Simulation summary

PBEsol gives Pb4SnS4Se [No. 166] ((0001) in-plane biaxial strain of -2%) a frequency of the lowest Γ-point optical mode (negative values denote imaginary frequencies) of 35.70 1/cm.